Simulation summary

According to rev-vdW-DF2, Bi2Te2ICl [P3m1] has a cell volume V of 427.1 Å³ and a number of formula units Z of 2. At the GGA-PBEsol level, ordered Hf0.5Ti0.5N [C2/m] shows a conventional cell volume of 250.4 Å³ and a number of atoms in the cell of 24. At the r2SCAN+rVV10 level, Co2InSn2Pb [Cmmm] shows a unit cell volume (Z = 4) of 442.3 Å³. According to rev-vdW-DF2, Sn4Ge3Pb2Si [R3m] has a unit cell volume (hexagonal axes) of 983.2 Å³ and a number of formula units Z of 3. At the GGA-PBEsol level, MgHfRhGa [F-43m] shows a volume of the unit cell (16 atoms) of 263.5 Å³. According to LDA, TaWSe4 [P-6m2] has a volume of the unit cell (Z = 1) of 120.5 Å³. According to r²SCAN, Bi3AsS3 [R3m] has a unit cell volume (hexagonal axes) of 583.2 Å³ and a number of atoms in the cell of 21. At the AM05 level, NaHSe [P21/m] shows a volume of the conventional unit cell of 118.0 Å³, a number of atoms in the cell of 6 and a volume per atom of 19.66 Å³.